Q: What does r²SCAN give for Fe4MnTi (#164)?
A: The formation energy from the elements is -0.03 eV atom⁻¹.

Q: What does r²SCAN+rVV10 give for Sr2OTe (#129)?
A: The phonon free energy Fph(50 K) is 30 meV per atom, the phonon free energy Fph(100 K) is 25 meV per atom, the phonon free energy Fph(200 K) is 3 meV per atom, the phonon free energy Fph(298 K) is -30 meV per atom, the phonon free energy Fph(600 K) is -173 meV per atom and the phonon free energy Fph(1000 K) is -422 meV per atom.

Task: estimate the r²SCAN+rVV10 result for the (110) surface of GeSiS3 (#14) (outermost layer Ge, subsurface 2 S).
Answer: γ_surf 0.27 J m-2

Task: estimate the r²SCAN+rVV10 result for La3GeP (#59).
Answer: average QTAIM charge of La 1.27 e, average QTAIM charge of Ge -1.93 e and average QTAIM charge of P -1.88 e

Q: What does GGA-PBEsol give for AgScBaSe3 (#63)?
A: The theoretical bandgap energy is 0.78 eV.

Q: What does HSE give for Ca at the Sr position (Ca_{Sr}) (6-fold site) in Sr3SiO5 (#130) (1 in 12)?
A: The unit-cell edge length a is 6.993 angstrom, the lattice constant c is 10.69 angstrom, the average of the 6 shortest interatomic distances from the doping site is 2.433 angstrom and the per-atom volume change ΔV/V0 is -1.680 %.

Q: What does r²SCAN+rVV10 give for RbDyO2(0001) with a Co2FeAl(111) overlayer (remark: this method failed a lab check: work of separation)?
A: The work of separation per unit area is 0.38 J m-2.

Task: estimate the r²SCAN result for the (10-10) surface of TaV2 (P63/mmc) (13.1 Å film).
Answer: average nearest-neighbor distance ⟨dNN⟩ 2.584 angstrom, slab thickness d between the centres of the outermost atoms 11.76 angstrom and shortest interatomic distance 2.275 angstrom

Task: estimate the r²SCAN+rVV10 result for Bi4YS7 (#8).
Answer: shortest Bi–S bond length 2.69 angstrom and shortest Y–S bond length 2.73 angstrom

Q: What does PBEsol+D3(BJ) give for Al6AgLa (#123) (remark: doubtful: it includes the strain energy of another functional's geometry)?
A: The formation energy from the elements is -0.20 eV atom⁻¹.

Task: estimate the r²SCAN result for NaRhS2 (P-3m1) (+2% uniaxial strain along [11-20], other dimensions held).
Answer: wavenumber of the lowest-lying optical phonon at the Brillouin zone centre (negative if imaginary) 124.1 cm-1, average high-frequency dielectric constant 9.616 and isotropically averaged refractive index n(λ → ∞) 3.101

Task: estimate the PET-MAD-S 1.6 (machine-learned potential) result for Cu2Si (#189).
Answer: wavenumber of the lowest-lying optical phonon at the Brillouin zone centre (negative if imaginary) 88.79 cm-1

Task: estimate the r²SCAN result for RuMoZr2 (#123).
Answer: hyperbolic spectral bandwidth Δ(ħω) 0.00 eV and average interband ε₂ between 800 and 2500 nm 31

Task: estimate the MS-PBEl result for InNi2La (#194) (remark: doubtful: it includes the strain energy of another functional's geometry).
Answer: E − E(Pmma) 64.35 meV per atom

Task: estimate the HSE result for CaOsO4 (Cmcm).
Answer: theoretical bandgap energy 0.00 eV

Q: What does HSEsol give for Ba16CuAl6TaSb8S40 (Cm)?
A: The theoretical bandgap energy is 1.71 eV.

Task: estimate the HSE06 with spin–orbit coupling result for KP (#19).
Answer: σaa/τ at zero doping and T = 900 K 0.00023 ×10¹⁸ per Ω m s, ratio of b-axis electrical conductivity to relaxation time at 900 K without doping 2.9e-05 ×10¹⁸ per Ω m s and undoped electrical conductivity over relaxation time along the c axis at 900 K 6.5e-05 ×10¹⁸ per Ω m s

Task: estimate the r²SCAN+U+rVV10 result for Cu3(SeO3)2F2 (C2/m).
Answer: zz component of the Se electric-field-gradient tensor in its principal axis system -34.6 ×10²¹ V/m², Se quadrupolar asymmetry parameter ηQ 0.22, zz component of the F electric-field-gradient tensor in its principal axis system 8.55 ×10²¹ V/m² and F quadrupolar asymmetry parameter ηQ 0.26

Q: What does r²SCAN+rVV10 give for C20H10Cl2N2O2 (P-1)?
A: The conduction-band density-of-states effective mass is 2.9 m₀, the 300 K effective density of conduction-band states NC is 1.2e+20 cm⁻³, the energy separation to the next conduction band is 1.12 eV, the mh is 13 m₀, the hole DOS effective mass is 12 m₀ and the effective density of states at the valence band edge at 300 K is 1e+21 cm⁻³.

Task: estimate the r²SCAN result for In4N2PAs (#82).
Answer: theoretical bandgap energy 0.00 eV

Task: estimate the r²SCAN result for M-type TaHoO4.
Answer: shortest Ta–O bond length 1.86 angstrom and shortest Ho–O bond length 2.28 angstrom

Q: What does r²SCAN give for the (110) surface of Co3Y2Si5 (#72) (outermost layer Si, subsurface 2 Co and, on the other side, outermost layer Y, subsurface 2 Si)?
A: The average surface energy is 1.94 J m-2 and the mean surface stress (fxx + fyy)/2 (tension positive) is 1.2 N/m.

Q: What does r²SCAN give for Ir3Nb2Ti (#65)?
A: The real part of the dielectric function at 633 nm is 16 and the imaginary part of the relative permittivity at 633 nm is 26.

Q: What does r²SCAN+SOC give for Al4Sb3As (#166) (at 6 GPa)?
A: The theoretical bandgap energy is 0.00 eV.